[r2SCAN+rVV10] Ba5In4Bi5 (space group P4nc): formation enthalpy = -0.85 eV/atom
[r2SCAN shifted to the HSE06 gap] BaO7Te3 (space group #14): long-wavelength refractive index = 2.04, electronic contribution to the dielectric constant = 4.18, RI at 589 nm = 2.10, zero-frequency electronic birefringence Δn(0) = 0.097, double refraction for 589 nm light = 0.109, Abbe coefficient = 25
[r2SCAN+rVV10] Sc3Te4 (space group #12): theoretical band gap in the presence of spin-orbit coupling = 0.00 eV
[r2SCAN+rVV10] K2Si (space group #166): formation enthalpy = 0.05 eV/atom
[PBEsol+D3] As4BeSn2Zn (space group #82): CBM effective mass = 0.03 m_0
[DFT-HSE06] calcium fluoride (CaF2) (space group #225), Y_Ca–V_Ca complex (remark: the host may rearrange around v_Ca(0)): complex binding energy (> 0 is attractive) for neutral pair from neutral constituents = 7.98 eV
[DFT-r2SCAN] MoPd6Pt2 (space group C2/m): Mo-4d N(E_F) per eV per Mo atom = 1.00, Pd-4d N(E_F) per eV per Pd atom = 0.63, Pt-5d N(E_F) per eV per Pt atom = 0.68
[DFT-r2SCAN] γ-As2Rh2Sr(103) surface, Rh termination above As: outward relaxation of surface Rh atoms relative to the slab center = -0.56 angstrom
[DFT-r2SCAN] NaOH (space group Pbcm): energy above the ground-state hull = 0.0 meV per atom, crystal binding energy relative to isolated atoms = 3.52 eV/atom, mass per unit volume = 2.34 g/cm^3 [lab value: NaOH (Cmcm): cohesive energy = 999.75 kJ/mol (298 K), density = 2.03 g/cm³]
[DFT-r2SCAN] GaNbPd6 (space group #123): bare intraband plasma frequency ħω_p = 2.47 eV, minimum unscreened ħω_p over polarizations = 2.42 eV, lowest plasmon energy = 20.79 eV, solar-weighted absorptance of an optically thick sample = 37 %, luminous transmittance T_lum for a 10 nm thin film = 10 %, hyperbolic bandwidth = 0.00 eV
[DFT-r2SCAN] AgMgO7P2 (space group #5), at 300 K: phonon thermal conductivity = 3.2 W/(m K), κ_L (isotopically pure) = 3.2 W/(m K), lattice thermal conductivity including grain-boundary scattering (100 nm grains) = 2.5 W/(m K), phonon thermal diffusivity = 1.3 mm²/s, C_V = 2.42 MJ/(m³ K), heat-capacity-weighted anharmonic linewidth (% of frequency) = 2.8
[DD-r2SCANH with spin-orbit coupling] BO3PSr3 (space group #194): theoretical electronic band gap = 3.75 eV
[DFT-HSE06] potassium bifluoride (KHF2) (space group #194): formation enthalpy = -2.36 eV/atom [lab value: KHF2 (alpha): formation enthalpy = -927.68 kJ/mol (298 K)]
[r2SCAN+SOC] GaTi3(111) surface (space group #221), 13.7 Å film: work function Φ = 4.30 eV
[r2SCAN+SOC] NZP-type calcium zirconium phosphate, hole-type charge carriers (remark: The holes are so heavy that they may hop rather than move in bands, which the calculation assumes): thermoelectric power (TEP) at 600 K with doping of 1e+18 per cubic centimetre = 753 uV/K, thermoelectric power (TEP) at 600 K with doping of 1e+19 per cubic centimetre = 555 uV/K, thermoelectric power (TEP) at 600 K with doping of 1e+20 per cubic centimetre = 357 uV/K, thermoelectric power (TEP) at 600 K with doping of 1e+21 per cubic centimetre = 165 uV/K
[r2SCAN with HSE06 band edges] N3Sc2Y (space group #164), H_i: (+/0) thermodynamic transition level above the valence band edge = 0.91 eV, (+/0) thermodynamic transition level below the conduction band edge = 0.00 eV
[DFT-r2SCAN] AgMn2InTe4 (space group I-42m): AFM ordering temperature (T_N) = 130 K, mean-field ordering temperature = 201 K, Weiss temperature θ_W = -236 K, width of the magnon spectrum = 22 meV, maximum magnon velocity = 11 km/s, spin-wave velocity along the slowest direction = 6.0 km/s
[r2SCAN+rVV10] potassium monophosphide (KP) (space group #19): mean phonon frequency ⟨ω⟩ for K atoms = 116 cm-1, mean phonon frequency ⟨ω⟩ for P atoms = 236 cm-1
[SevenNet-l3i5 (machine-learned potential)] CaMnAu2 (space group Fm-3m): elastic constant C11 = 92.62 GPa, elastic constant C12 = 69.31 GPa, elastic constant C44 = -8.62 GPa
[r2SCAN+U] CoCr3O12Y4 (space group #2), at 300 K: lattice thermal conductivity κ_L in the a direction = 10 W/(m K), lattice thermal conductivity along the b axis = 9.6 W/(m K), LTC along the c-axis = 9.9 W/(m K)
[DFT-r2SCAN] BBe2F2O3Tl(10-14) surface (space group #155), O termination above Be: outward relaxation of surface O atoms relative to the slab center = -0.49 angstrom
[r2SCAN+rVV10] CuInMnTe3 (space group #8): Cu-site V_zz = 1.63 ×10²¹ V/m², EFG asymmetry (Cu) = 0.91, magnitude of C_Q(Cu) = 8.68 MHz, max. NQR freq. (Cu) = 4.90 MHz, Mn-site V_zz = -0.88 ×10²¹ V/m², EFG asymmetry (Mn) = 0.96
[r2SCAN+SOC] Li3VO4·6H2O (space group #146), n-type conduction (remark: The electrons are so heavy that they may hop rather than move in bands, which the calculation assumes): thermoelectric power (TEP) at 900 K with doping of 1e+18 per cubic centimetre = -831 uV/K, thermoelectric power (TEP) at 900 K with doping of 1e+19 per cubic centimetre = -633 uV/K, thermoelectric power (TEP) at 900 K with doping of 1e+20 per cubic centimetre = -434 uV/K, thermoelectric power (TEP) at 900 K with doping of 1e+21 per cubic centimetre = -231 uV/K
[DFT-r2SCAN] CeH4La (space group #123): energy above the ground-state hull = 0.0 meV per atom, crystal binding energy relative to isolated atoms = 3.58 eV/atom, mass per unit volume = 5.33 g/cm^3
[r2SCAN with HSE06 band edges] CaMg3N4Si (space group #88), V_Ca, in the growth that favours it most (remark: further charges may be stable): formation energy at the VBM for charge state -1 = 4.87 eV, formation energy at the VBM for charge state -2 = 6.01 eV
[DFT-r2SCAN] CrMnTaW (space group #216): Ta–Cr nearest-neighbor distance = 2.62 angstrom, Ta–Mn nearest-neighbor distance = 2.62 angstrom, W–Cr nearest-neighbor distance = 2.62 angstrom
[DFT-HSE06] AlAs2Ga4N3 (space group #1): CBM effective mass = 0.13 m_0
[r2SCAN+rVV10] Pm-3m AuZn(110) on I-42m Ag2ZnSnS4(103): minimum atom–atom distance between film and substrate = 2.37 angstrom, dipole potential step across the interface = -0.13 eV
[r2SCAN+rVV10] Cl2O6S2Zn (space group #147): splitting of the top two valence bands = 0.00 eV
[DFT-r2SCAN] C12H10MgO5S (space group #15): r²SCAN bandgap excluding SOC = 3.46 eV
[DD-RSH-CAM] 4H-silicon carbide, Nb_C, site 2a at 0 0 0.19: (2+/+) thermodynamic transition level above the valence band edge = 1.54 eV, (2+/+) thermodynamic transition level below the conduction band edge = 1.81 eV, (+/0) thermodynamic transition level above the valence band edge = 2.57 eV, (+/0) thermodynamic transition level below the conduction band edge = 0.79 eV, (0/−) thermodynamic transition level above the valence band edge = 2.77 eV, (0/−) thermodynamic transition level below the conduction band edge = 0.58 eV
[DFT-r2SCAN] ScPt2B (space group P6222): bulk resistivity times mean free path along the axis where the product is largest = 94.6 ×10⁻¹⁶ Ω m²